Computed values

With r²SCAN, we obtain for HoPtSn [P-62m] an a-axis CTE at room temperature of 10.0 ×10⁻⁶ K⁻¹, a thermal expansion coefficient along the b axis at room temperature of 10.0 ×10⁻⁶ K⁻¹ and a lattice thermal expansion coefficient (1/c)(dc/dT) at room temperature of 12.6 ×10⁻⁶ K⁻¹. With r²SCAN, we obtain for weberite-type Y3TaO7 [C2221, no. 20] an a-axis CTE at room temperature of -6.2 ×10⁻⁶ K⁻¹, a thermal expansion coefficient along the b axis at room temperature of 6.3 ×10⁻⁶ K⁻¹ and a lattice thermal expansion coefficient (1/c)(dc/dT) at room temperature of 12.5 ×10⁻⁶ K⁻¹.